Computed values

* BeHg3Te4 (beryllium mercury telluride) [P-43m]: PET-MAD-S 1.6 (machine-learned potential) conventional cell volume (Z = 1) 254.2 Å³
* Cu3HfTe3I [R3m]: r²SCAN+rVV10 conventional cell volume (hexagonal axes, Z = 3) 647.8 Å³
* Zr-Ni-Ag compound Zr5Ni2Ag [P-4m2]: GGA-PBEsol conventional cell volume 145.2 Å³, number of formula units Z 1
* Ag4InSn2Sb [Pmm2]: r²SCAN conventional cell volume (Z = 1) 176.3 Å³
* Ba-Zn-Al compound BaZn2Al [R3m]: MACE-MPA-0 (machine-learned potential) conventional cell volume (hexagonal axes) 310.4 Å³, number of atoms in the cell 12, volume per atom 25.87 Å³
* MgZrRuAu [P4mm]: GGA-PBEsol conventional cell volume (Z = 1) 68.94 Å³
* NaLiSb2O4 [Pc]: r²SCAN conventional cell volume 277.8 Å³, number of atoms in the cell 16
* BaAg2GeS4 [I-42m]: r²SCAN+rVV10 conventional cell volume (Z = 2) 371.8 Å³, volume per atom 23.24 Å³
* Ru-Rh-Co compound Ru3Rh2Co2 [R-3m]: GGA-PBEsol conventional cell volume (hexagonal axes) 266.8 Å³, number of formula units Z 3, volume per atom 12.70 Å³
* K2ICl [P4/mmm]: r²SCAN conventional cell volume 132.9 Å³, number of formula units Z 1
* BeCd3TeSe3 [R3m]: LDA conventional cell volume (hexagonal axes) 606.0 Å³, number of atoms in the cell 24, volume per atom 25.25 Å³
* V4GaN2 (vanadium gallium nitride) [Cmcm]: r²SCAN conventional cell volume (Z = 4) 308.0 Å³